Calculated properties

Q: What does MACE-MPA-0 (machine-learned potential) give for hexagonal CsNiI3 [P6_3/mmc]?
A: The cell volume is 400.6 Å³ and the number of formula units Z is 2.

Q: What does PBEsol give for CsSnGaCl6 [P312]?
A: The cell volume is 304.6 Å³, the number of atoms in the cell is 9 and the volume per atom is 33.85 Å³.

Task: estimate the r²SCAN+rVV10 result for rhombohedral Ba2N [R-3m].
Answer: cell volume (hexagonal axes, Z = 3) 312.2 Å³

Q: What does r²SCAN give for Hf3InC2 MAX phase?
A: The cell volume (Z = 2) is 190.8 Å³ and the volume per atom is 15.90 Å³.